DFT results

r2SCAN meta-GGA gives the boron-oxygen pair (B_Si–O_C) in 4H-SiC [P63mc] a lowest energy found at a separation of 3.61 Å relative to the nearest-neighbor pair (charge state +1) of 1.65 eV.